First-principles data

| Crystal | Symmetry | Theory | Result |
|---|---|---|---|
| Cl₄CuGa | P4̄2c | HSE06 | unit cell volume 325.3 Å³; number of formula units Z 2; volume per atom 27.11 Å³ |
| HfPtS₄ | P2/m | PBE+D3(BJ) | unit cell volume 118.4 Å³; number of atoms in the cell 6 |
| AlGaN₂ | Pm | PET-OMat-S (machine-learned potential) | conventional cell volume 108.9 Å³; number of formula units Z 3 |
| AsNbSn | P4/nmm | PET-OMat-S (machine-learned potential) | conventional cell volume 122.1 Å³; number of atoms in the cell 6 |
| Cu₂Gd₂In | P4/mbm | r2SCAN | cell volume 216.0 Å³; number of atoms in the cell 10 |
| CdSnTe₄Zn₂ | I4̄ | PET-MAD-S 1.6 (machine-learned potential) | cell volume 543.9 Å³; number of formula units Z 2 |
| H₃LiSn | P4mm | PBEsol | unit-cell volume 89.31 Å³; number of atoms in the cell 5; volume per atom 17.86 Å³ |
| neptunium tetrachloride (NpCl₄) | I4₁/amd | r2SCAN+rVV10 | unit cell volume (20 atoms) 511.4 Å³ |
| CoFe | Amm2 | MEAM (force field) | cell volume V (12 atoms) 137.4 Å³ |
| D022 zirconium trialuminide | I4/mmm | HISS | conventional cell volume 139.0 Å³; number of formula units Z 2 |
| Ir₂Mo₄Rh₃ | C2/m | r2SCAN | cell volume V 261.9 Å³; number of formula units Z 2 |
| Ag₄SSe | P4mm | PBEsol | volume of the unit cell 133.4 Å³; number of atoms in the cell 6; volume per atom 22.24 Å³ |
| As₂GaIn | P3m1 | PET-OMat-S (machine-learned potential) | cell volume V 107.1 Å³; number of formula units Z 1 |
| CrS₃V | P3̄1c | r2SCAN | volume of the conventional unit cell 350.2 Å³; number of atoms in the cell 20 |
| GdLuNi4 | F-43m | r2SCAN | cell volume (Z = 4) 354.0 Å³; volume per atom 14.75 Å³ |
| O₂RbSb | C2/c | r2SCAN | cell volume V 337.4 Å³; number of formula units Z 4; volume per atom 21.09 Å³ |
| NaO₈S₂Tl | C2/m | r2SCAN | cell volume V (24 atoms) 324.5 Å³; volume per atom 13.52 Å³ |
| AlInO₆Sc₂ | R3 | PBEsol | unit-cell volume (hexagonal axes) 331.0 Å³; number of formula units Z 3 |
| WFeCo2 | P4/mmm | r2SCAN | unit-cell volume 46.44 Å³; number of atoms in the cell 4 |
| BGeNaO₄ | R3c | r2SCAN+rVV10 | conventional cell volume (hexagonal axes) 1736 Å³; number of atoms in the cell 126; volume per atom 13.78 Å³ |
| AlBaLaO₄ | I4mm | r2SCAN | unit-cell volume 190.1 Å³; number of formula units Z 2 |
| Ni₂SbTe₂ | P6₃/mmc | r2SCAN | cell volume V 217.4 Å³; number of formula units Z 2 |
| Si5O6N4H4 | I-4 | r2SCAN+rVV10 | cell volume V 618.6 Å³; number of formula units Z 2 |
| NbAu3 | P4/mmm | HISS | volume of the unit cell 69.39 Å³; number of atoms in the cell 4; volume per atom 17.35 Å³ |
| BGaP₂ | P4̄m2 | optB88-vdW | cell volume V 65.15 Å³; number of atoms in the cell 4 |
| C₃Nb₄Ta₂ | P3̄m1 | PET-OMat-S (machine-learned potential) | unit cell volume 127.6 Å³; number of formula units Z 1; volume per atom 14.18 Å³ |
| AcBr₆CaK | P3̄1c | r2SCAN+rVV10 | unit cell volume 684.7 Å³; number of atoms in the cell 18; volume per atom 38.04 Å³ |
| LiPd₂Sn | Fm3̄m | r2SCAN | volume of the conventional unit cell (Z = 4) 249.3 Å³ |
| NiSi₂Ti₂ | C2/m | r2SCAN | cell volume V (20 atoms) 276.6 Å³ |
| Al₅GaN₃P₃ | P1 | LDA | unit cell volume (Z = 1) 174.1 Å³ |
| TiRh | P4/mmm | r2SCAN | unit-cell volume (2 atoms) 29.46 Å³ |
| phosphorus (P) | Pa3̄ | r2SCAN+D3(BJ) | unit cell volume 280.0 Å³; number of atoms in the cell 8 |